Calculated properties

We ran r²SCAN+rVV10 on Cs3SiB11H2 (C2/m) and found that its cell volume V (Z = 4) is 969.0 Å³. When trigonal InAl2 (P-3m1) is calculated with DFT-PBEsol, the unit cell volume is 58.51 Å³ and the number of formula units Z is 1. When tetragonal ZrPt4Au4 (I4/mmm) is calculated with EAM (force field), the unit cell volume (Z = 2) is 306.8 Å³. When hexagonal Os2B3 (P63/mmc) is calculated with DFT-PBEsol, the cell volume (10 atoms) is 94.67 Å³.